First-principles data

vdW-DF2 run on Mg₆S₅Te (Cm) finished: electron effective mass m* = 0.25 m_e